With r2SCAN, we obtain for SnGaMn6 (P-6m2) a unit cell volume of 125.0 Å³ and a number of atoms in the cell of 8.
With PET-MAD-S 1.6 (machine-learned potential), we obtain for CaMg5P4 (P-3m1) a unit cell volume (10 atoms) of 204.5 Å³ and a volume per atom of 20.45 Å³.
Calculations on NpRh3 (Pm-3m) with r2SCAN yield a unit cell volume of 64.96 Å³ and a number of atoms in the cell of 4.
With PBEsol, we obtain for Al3CuTi2 (Cmmm) a unit cell volume of 178.0 Å³ and a number of formula units Z of 2.
Calculations on Ni4FeNd (P-6m2) with PBEsol yield a unit cell volume (Z = 1) of 80.76 Å³ and a volume per atom of 13.46 Å³.
With LDA, we obtain for AgSb (Fm-3m) a unit cell volume (Z = 4) of 177.8 Å³.
Calculations on Li6O2ClI (P4/mmm) with PBE yield a unit cell volume of 130.8 Å³ and a number of formula units Z of 1.
With PBEsol, we obtain for Ti4RhN3 (P6_3/mmc) a unit cell volume (Z = 2) of 170.7 Å³.
Calculations on Sr4FeBeC4N4 (C2/m) with r2SCAN yield a unit cell volume of 469.6 Å³, a number of atoms in the cell of 28 and a volume per atom of 16.77 Å³.
Calculations on Mo4Zr (I4/m) with PET-OMat-S (machine-learned potential) yield a unit cell volume (Z = 2) of 168.0 Å³.
With r²SCANh, we obtain for Tl2BaHgF6 (R-3) a unit cell volume (hexagonal axes) of 616.8 Å³ and a number of atoms in the cell of 30.
Calculations on HfSiC2 (Pm) with r2SCAN yield a unit cell volume of 246.0 Å³ and a number of atoms in the cell of 20.
With r2SCAN, we obtain for Ni2CuSn4 (R-3m) a unit cell volume (hexagonal axes, 21 atoms) of 392.0 Å³.
Calculations on LiYS2 (R-3m) with LDA yield a unit cell volume (hexagonal axes, 12 atoms) of 227.7 Å³.
With r2SCAN, we obtain for WFe2Pt3 (P4/mmm) a unit cell volume (Z = 1) of 86.43 Å³.
Calculations on TaO2F (tantalum dioxyfluoride) (P4/mmm) with r2SCAN yield a unit cell volume (Z = 1) of 60.70 Å³.